Calculated properties

With DFT-r2SCAN, we obtain for CoPS [No. 29] (remark: doubtful: two programs disagree under PBEsol) an extinction coefficient at 589 nm of 1.064.
Calculations on As4Se2S3 [No. 15] (under uniaxial strain of -3.6% in the [100] direction) with HSE06+D3(BJ) (remark: doubtful) yield an extinction coefficient at 589 nm of 0.490.
With DFT-r2SCAN, we obtain for W3MoO12 [I4mm] (remark: doubtful) an extinction coefficient at 589 nm of 0.453.